Computed values

1. Nb-Ta compound Nb11Ta (space group Cmmm): r²SCAN unit cell volume (Z = 2) 432.6 Å³
2. K4HF3 (space group P4/mmm): SevenNet-0 (machine-learned potential) unit cell volume (Z = 1) 166.3 Å³
3. HfZr2N3 (space group I4/mmm): GGA-PBEsol unit cell volume (Z = 2) 139.8 Å³, volume per atom 11.65 Å³
4. YScGa2N4 (yttrium scandium gallium nitride) (space group R-3m): r²SCAN unit cell volume (hexagonal axes) 268.6 Å³, number of atoms in the cell 24
5. HfNi6Pt4ZnAl8 (space group I4/mmm): GGA-PBEsol unit cell volume (40 atoms) 520.8 Å³, volume per atom 13.02 Å³
6. ScGe2 (space group P21/m): PET-MAD-S 1.6 (machine-learned potential) unit cell volume (Z = 2) 110.5 Å³, volume per atom 18.42 Å³
7. Ga3Al2N3P2 (space group Cm): r²SCAN unit cell volume 283.7 Å³, number of formula units Z 2
8. SnZnTe2 (space group P63mc): GGA-PBE unit cell volume (Z = 2) 299.8 Å³
9. Te5Se (space group C2/c): r²SCAN unit cell volume 911.3 Å³, number of formula units Z 4, volume per atom 37.97 Å³
10. strontium titanate (space group Amm2): MACE-MPA-0 (machine-learned potential) unit cell volume 123.6 Å³, number of formula units Z 2, volume per atom 12.36 Å³
11. cesium arsenide (space group I4/mcm): r2SCAN+rVV10 unit cell volume (16 atoms) 706.6 Å³
12. BaBF5 (space group Pmn21): r²SCAN unit cell volume 189.9 Å³, number of atoms in the cell 14